Calculated properties

r²SCAN+rVV10 run on 1T-chromium diselenide finished: total magnetic moment = 2.3 μB/formula unit